PBEsol predicts that RuIr4Ni5 in #156 has a conventional cell volume (10 atoms) of 124.6 Å³.

EAM (force field) predicts that Ti4Ag3 in I4/mmm has a conventional cell volume of 249.0 Å³ and a number of atoms in the cell of 14.

r²SCAN+U+rVV10 gives Sr2Bi2CuO6 in #66 a conventional cell volume of 694.3 Å³ and a number of atoms in the cell of 44.

PET-MAD-S 1.6 (machine-learned potential) gives Sn2CSi in #5 a conventional cell volume of 324.1 Å³, a number of atoms in the cell of 16 and a volume per atom of 20.25 Å³.

HISS predicts that Hf2Zr2Al3 in #191 has a conventional cell volume of 136.4 Å³ and a number of atoms in the cell of 7.

PBEsol predicts that InGa2PAs2 in #119 has a conventional cell volume of 281.7 Å³ and a number of atoms in the cell of 12.

r²SCAN gives TaIrGe in F-43m a conventional cell volume (12 atoms) of 214.3 Å³.

HSE06 predicts that YTaN2 in #194 has a conventional cell volume (Z = 2) of 95.36 Å³.

vdW-DF-cx predicts that rocksalt BaS in #225 has a conventional cell volume (Z = 4) of 258.7 Å³.

PBEsol gives TiIrRhPt in #47 a conventional cell volume (4 atoms) of 56.51 Å³.

HSEsol predicts that Ag16Cd7SnSi8Se24S8 in #8 has a conventional cell volume (Z = 2) of 3086 Å³.

Stillinger-Weber (force field) predicts that ordered Cd0.4Zn0.6Te0.4Se0.6 in #8 has a conventional cell volume of 536.0 Å³, a number of atoms in the cell of 20 and a volume per atom of 26.80 Å³.